Rh2In3 in P-3m1 was studied in HSE06, where its unit cell volume equals 95.37 Å³ and its number of atoms in the cell equals 5. Within PBE, galena (PbS) is found to have a cell volume V (8 atoms) of 216.8 Å³. Within r2SCAN, defect chalcopyrite ZnAl2Se4 is found to have a unit cell volume of 338.7 Å³ and a number of formula units Z of 2. Within PET-OMAD-S (machine-learned potential), MgS in R3m is found to have a unit cell volume (hexagonal axes, Z = 15) of 676.3 Å³. Co3RhSi8 in P422 was studied in HSE06, where its cell volume (Z = 1) equals 147.0 Å³. LuTaO4 in I41/a was studied in MACE-MPA-0 (machine-learned potential), where its unit-cell volume (Z = 4) equals 289.7 Å³. Ba4HfSnRu2O12 in R-3m was studied in r2SCAN, where its conventional cell volume (hexagonal axes, Z = 3) equals 868.4 Å³. LaCuGe3 in I4mm was studied in r2SCAN, where its conventional cell volume (Z = 2) equals 196.9 Å³ and its volume per atom equals 19.69 Å³. Within r2SCAN, Sc2NiAl in P4/mmm is found to have a cell volume V (Z = 1) of 69.89 Å³ and a volume per atom of 17.47 Å³. NH4Cl phase III was studied in r2SCAN+rVV10, where its unit cell volume (Z = 1) equals 54.78 Å³. TaNb3Ni4 in I4mm was studied in PBEsol, where its conventional cell volume equals 225.8 Å³ and its number of formula units Z equals 2. PbGe7 in P3m1 was studied in r2SCAN, where its cell volume equals 199.4 Å³ and its number of formula units Z equals 1.